Computed values

At the r2SCAN level, AgCl₆KMn (#149) shows a largest spin moment on one atom of 3.066 μB.
At the r²SCAN+U level, LiMoO₂ (#12) shows a bulk over shear modulus of 2.41, a longitudinal sound speed of 5.38 km/s, a transverse sound speed of 2.78 km/s, a mean sound speed of 3.12 km/s, a Debye temperature of 429 K and a minimum lattice thermal conductivity of 1.3 W/(m K).
At the B3LYP level, rock-salt KCl (Fm-3m) shows a lattice constant a of 6.399 Å. Measurements on it find a = 6.293 Å (sylvite).
At the r2SCAN level, CsNa₂S₃SbSe (#8) shows a static dielectric constant of 7.
According to r²SCAN+U shifted to the HSE06 gap, CoLa₂O₁₀Ti₃ (#119) has an onset of direct absorption at 1 per μm of 3.97 eV, a computed onset above band gap of 0.75 eV, an onset of direct absorption at 10 per μm of 4.56 eV, a direct absorption at 589 nm of 0.00 per μm and an efficiency of an ideal solar cell 0.5 μm thick by direct absorption of 0.2 %.
At the Stillinger-Weber (force field) level, Cd3ZnSe3Te (Pm) shows a shear modulus (Hill average) of 29.11 GPa, a Young's modulus (Hill average) of 74.19 GPa, a Poisson's ratio (Hill average) of 0.274, a longitudinal speed of sound in a polycrystal of 4.048 km/s, a transverse speed of sound in a polycrystal of 2.258 km/s and an elastic Debye temperature of 246.8 K.
At the r²SCAN, from the optical spectrum level, Mg4Cu15Ag5CdZn15 (R-3m) shows a plasma energy of the free electrons of 7.99 eV.
According to revTPSS, CuIrNbRu (#47) (ε_biax = +2.4% in the (001) plane) has a volume of 14 Å³/atom.
According to r2SCAN, Ca7Cu17O24 (Pm) has an electron density of states mass of 1.8 m_e, an effective density of conduction states at 300 K of 6e+19 per cm³, a distance to the next conduction band of its spin of 0.17 eV, a distance to the conduction bottom of the other spin of 0.21 eV, a hole mass of 1.2 m_e and a hole density of states mass of 3.4 m_e.
According to r²SCAN+rVV10, C₂₄H₁₆HgMn₂N₄S₆Sb₂ (#2) has a shear modulus of 7.3 GPa, a Young's modulus of 19.0 GPa, a Poisson ratio of 0.30, a density of 2.67 g/cm³, a hydrostatic bulk modulus of 14.8 GPa and a universal anisotropy index of 3.7.
According to r²SCAN+rVV10 and r²SCAN, Cd3BeTe4 (P-43m) has a strongest Raman line of 55 cm-1, a strongest Raman line percent of area of 72, a strongest Raman line efficiency of 3600 ×10⁻⁹ per cm per sr, a total Raman efficiency of 5100 ×10⁻⁹ per cm per sr and a mean electronic permittivity of 7.42.
At the r2SCAN level, HfPt₆Ti (#123) shows a wavelength (dip in reflectance) of 410 nm and a reflectance (dip in reflectance) of 58 %.
At the HSE06 level, In on Cd's site in AgCd2AlS4 (I-42m) (remark: further charges may be stable) shows a transition level above valence band (+1/0) of 2.43 eV and a transition level below conduction band (+1/0) of 0.04 eV.
At the r²SCAN + SOC level, conduction-band electrons in silver(I) selenite (#14) shows a Seebeck coefficient at 600 K (doping 1e+18 per cm³) of -578 μV/K, a Seebeck coefficient at 600 K (doping 1e+19 per cm³) of -381 μV/K, a Seebeck coefficient at 600 K (doping 1e+20 per cm³) of -193 μV/K and a Seebeck coefficient at 600 K (doping 1e+21 per cm³) of -51 μV/K.
At the PBEsol level, Al₄AsB₂N₅ (#156) shows a density of states within about 0.4 eV of the Fermi level of 0.076 states/eV per atom.
According to TM, BaBiN₃ (#221) has a computed band gap of 0.0 eV.
At the r²SCAN, for the best-conducting or the mean polarisation level, Mg₂SnZr (#123) (remark: above a zero of ε1 at 2.39 eV that is too damped to count) shows an energy of the lowest plasmon for the best-conducting or the mean polarisation of 14.07 eV.
At the r2SCAN level, La2AgCuO2S2 (P-4m2) shows an electrons per atom (filled shells, Cu 3d) of 9.8, a band centre from the valence band top (filled shells, Cu 3d) of -1.48 eV, an electrons per atom (filled shells, O 2p) of 4.7, a band centre from the valence band top (filled shells, O 2p) of -3.08 eV, an electrons per atom (filled shells, S 3p) of 4.9 and a band centre from the valence band top (filled shells, S 3p) of -3.10 eV.
According to r²SCAN+rVV10, Cs₂La₂S₆U (#12) has a distance to the next valence band of its spin of 0.05 eV.
At the MACE-MPA-0 (machine-learned potential) level, N₈Ti₅Zr (#65) shows a lowest optical phonon at the zone centre (negative if imaginary) of -273.3 cm⁻¹.
At the r2SCAN level, Sc3CoB7 (Cmcm) shows a nearest neighbours (B–B) of 1.72 Å, a nearest neighbours (Co–B) of 2.17 Å and a nearest neighbours (Sc–B) of 2.46 Å.
At the r²SCAN+rVV10 with HSE06 band edges level, a F atom occupying a S lattice site in DyPSSe₃ (#2) (under the most favorable growth conditions for the defect) shows a formation energy with Fermi level in mid gap of 1.49 eV.
At the r²SCAN+rVV10 level, L21 Co₂MnSb (under 3 GPa) shows a density of states within about 0.2 eV of the Fermi level of 0.191 states/eV per atom, a mean Fermi velocity of 8.353 10⁵ m/s, a spin polarisation near the Fermi level of 99.92 % and a largest spin moment on one atom of 3.622 μB.
At the r²SCAN with HSE06 band edges level, a Si atom occupying a N lattice site in cubic trimagnesium dinitride (8a (0, 0, 0)) (remark: further charges may be stable) shows a zero phonon line (hole capture at charge -1) of 2.18 eV, a relaxation energy (hole capture at charge -1) of 0.49 eV, a mean phonon energy (hole capture at charge -1) of 61 meV, a lower bound on the Huang Rhys factor (hole capture at charge -1) of 8.0, a classical barrier to nonradiative capture (hole capture at charge -1) of 1.47 eV and an emission peak if radiative (hole capture at charge -1) of 1.69 eV.
At the r²SCAN+DMFT at 600 K level, MnO2 (I4/m) (double counting: following, kelvin: 600) shows a magnetic ions' share of the states at the poorer edge of the gap by DMFT, taken as 0 if there is no gap or a wide band sets it of 56 %.
According to r2SCAN, Co₄Se₈Zn (#216) has a volume of 19 Å³/atom.
At the r²SCAN+rVV10 level, Ba₈O₂Pd (#12) shows a formation energy of -1.1 eV/atom.
At the r²SCAN+rVV10 level, K2BaInAs2 (Pmc21) shows a daylight through a 10 nm film of 50 %, a width of hyperbolic range of 0.46 eV and a mean interband ε2 from 800 to 2500 nm of 4.1.
At the PBEsol level, CdSeTe₃Zn₃ (#38) (ε_biax = +1% in the (010) plane) shows a lowest optical phonon at the zone centre (negative if imaginary) of 37.98 cm⁻¹.
According to r²SCAN+rVV10, AsBa₆Br₃Rh₂ (#12) has an energy above hull of 2 meV/atom, a cohesive energy of 4.07 eV/atom and a density of 5.24 g/cm³.
According to HSE06, NaPr2IrO6 (P21/c) (remark: 4f levels left out) has a computed band gap of 1.6 eV.
At the r²SCAN+rVV10 level, BiCsS₄Si (#14) shows a shear modulus of 12.0 GPa, a Young's modulus of 30.2 GPa, a Poisson ratio of 0.26, a density of 4.24 g/cm³, a hydrostatic bulk modulus of 20.3 GPa and a universal anisotropy index of 1.5. In the lab, it shows a density of 4.225 g/cm³ (monoclinic, 153 K, from X-ray cell).